Simulation summary

- Rb3Cu2NiF9 (P-3m1): r²SCAN+U spin polarisation at Fermi level -100 %